Calculated properties

r²SCAN+rVV10 run on amorphous Ta₀.₅₈Bi₀.₃₄Ti₀.₀₈Ox (remark: a learned potential made the glass) finished: material density = 7.71 g/cm³
r²SCAN+U run on TiAlO3 [P-1], random alloy finished: enthalpy of mixing = 59.6 meV/atom, regular-solution coefficient of the mixing energy = 0.596 eV per shared site, D_calc = 4.23 g/cm³, relative excess volume V^E/V_Vegard = 0.3 %
r²SCAN+U run on beta-cobalt tetraborate finished: m_e* (DOS) = 23 m₀, effective density of states in the conduction band at room temperature = 2.8e+21 cm^-3, E(next same-spin CB) − E(lowest CB) = 0.13 eV, hole eff. mass = 15 m₀, hole DOS mass m_dh = 15 m₀, effective density of states at the valence band edge at room temperature = 1.5e+21 cm^-3
rVV10 run on trigonal manganese ditelluride [P3̄m1, trigonal] finished: min. optical phonon freq. at Γ (imag. as negative) = 87.02 cm⁻¹
r2SCAN meta-GGA run on RuAs [Pnma] finished: plasma energy = 1.90 eV, rms band velocity at the Fermi level = 3.49 ×10⁵ m/s, ρ·λ = 53.6 ×10⁻¹⁶ Ω m², min. plasma freq. = 1.55 eV, maximum Drude plasma frequency = 2.26 eV, product of resistivity and electron mean free path along the most favourable axis = 44.3 ×10⁻¹⁶ Ω m²
HSE06 hybrid DFT run on orthorhombic Cd₄SeS₃ [Pmn2₁, orthorhombic], Seᵢ center finished: double donor level (2+/+) above E_v = 0.44 eV, double donor level (2+/+) below E_c = 1.60 eV, donor level (+/0) above E_v = 0.63 eV, donor level (+/0) below E_c = 1.42 eV
r2SCAN meta-GGA run on monoclinic La₂YHfN₄ [P2/m, monoclinic] finished: atomic volume = 15.3 Å^3/atom
r2SCAN meta-GGA run on SrRuO3 [Cm] finished: energy above hull (E_hull) = 51 meV/atom, E_coh = 5.32 eV per atom, D_calc = 6.16 g/cm³; vs lab value: SrRuO3 (orthorhombic perovskite, Pnma): density 6518 kg/m³, or 6.518 g/cm³
HSE06 hybrid DFT run on orthorhombic Rb₂Cr₂O(AsO₄)₂ [Pnma, orthorhombic] finished: computed smallest valence-to-conduction band separation at the same k-point = 3.89 eV
r²SCAN+rVV10 run on trigonal Rb₂GdScS₄ [P3̄m1, trigonal] finished: first-neighbor distance r(Sc–S) = 2.65 Å, first-neighbor distance r(Gd–S) = 2.76 Å, first-neighbor distance r(Rb–S) = 3.27 Å
r2SCAN meta-GGA run on monoclinic Sr₃Ga₄Al₇ [C2/m, monoclinic] finished: computed E_g = 0.00 eV
DFT (PBEsol) run on tetragonal AgAlGeO₄ [I4̄, tetragonal] finished: E_form = -1.79 eV per atom
HSEsol+SOC run on monoclinic La₂AgAuIn₂Ga₄ [C2, monoclinic], under biaxial strain of -0.8% in the (001) plane finished: mean density of states in a window of roughly ±0.2 eV centred on E_F = 0.250 states/eV per atom
r²SCAN + SOC run on CsRb2Ge2Cl7 [C2/m] finished: magnitude of the valence-band spin splitting = 0.00 meV, coefficient α of the SOC-induced valence-band spin splitting = 0.00 eV Å, energy separation of the spin-split conduction bands = 0.00 meV, spin-splitting coefficient α_CB = 0.00 eV Å
r2SCAN meta-GGA run on orthorhombic LuCoGe₂ [Cmcm, orthorhombic] finished: absorptive part ε_2 of the interband dielectric function averaged from 800 to 2500 nm = 22
PBEsol+DMFT run on Ru4IrCo [P3m1] finished: maximum PM-phase persistent d-shell moment = 0.583 μ_B, largest equal-time local magnetic moment of any d shell = 1.600 μ_B, quasiparticle mass renormalisation = 1.495
r²SCAN + SOC run on rhombohedral ScFeCo₂ [R3̄m, rhombohedral] finished: spin-only magnetisation = 1.04 T
the study of a defect in HSE06 (with r²SCAN+rVV10's lattice and size correction) run on orthorhombic BiSbSe₃ [Pnma, orthorhombic], Sb_Bi center finished: HSE06 donor ionization energy = 1.23 eV, HSE06 depth of the defect's deepest level from the nearer band edge = 0.20 eV
DFT (PBEsol) run on monoclinic K₃LaY₂Te₆ [C2/m, monoclinic] finished: mean interatomic distance between lanthanum and its 6 nearest neighbouring atoms = 3.187 Å, mean interatomic distance between yttrium and its 6 nearest neighbouring atoms = 3.080 Å
r2SCAN meta-GGA run on orthorhombic Ti₃GeC [Pnma, orthorhombic] finished: V_zz at the Ge nucleus = 6.93 ×10²¹ V/m², electric field gradient asymmetry η at the germanium nucleus = 0.70, modulus of the germanium nuclear quadrupole coupling e²Qq/h = 32.8 MHz, highest pure quadrupole resonance frequency of germanium = 5.25 MHz, V_zz at the C nucleus = -0.58 ×10²¹ V/m², electric field gradient asymmetry η at the carbon nucleus = 0.37
r²SCAN+rVV10 run on monoclinic Rb₂IrCl₄F₂ [C2/m, monoclinic] finished: V_zz at the Rb nucleus = 1.78 ×10²¹ V/m², electric field gradient asymmetry η at the rubidium nucleus = 0.15, modulus of the rubidium nuclear quadrupole coupling e²Qq/h = 5.73 MHz, highest pure quadrupole resonance frequency of rubidium = 2.88 MHz, V_zz at the Cl nucleus = 20.5 ×10²¹ V/m², electric field gradient asymmetry η at the chlorine nucleus = 0.22
r2SCAN meta-GGA run on MnCo2Zn [P4/mmm] finished: V_zz at the Mn nucleus = -0.17 ×10²¹ V/m², electric field gradient asymmetry η at the manganese nucleus = 0.00, modulus of the manganese nuclear quadrupole coupling e²Qq/h = 1.39 MHz, highest pure quadrupole resonance frequency of manganese = 0.417 MHz, V_zz at the Co nucleus = 2.55 ×10²¹ V/m², electric field gradient asymmetry η at the cobalt nucleus = 0.00
HSE06 + SOC run on half-Heusler niobium iron antimonide, conduction electrons finished: S (900 K, doping 1e+18 cm⁻³) = -604 uV/K, S (900 K, doping 1e+19 cm⁻³) = -414 uV/K, S (900 K, doping 1e+20 cm⁻³) = -226 uV/K, S (900 K, doping 1e+21 cm⁻³) = -103 uV/K
r²SCAN+U run on triclinic Cu₃ZnV₄O₁₄ [P1, triclinic] (remark: the magnetic order is undecided) finished: net magnetization = 0.05 μB per atom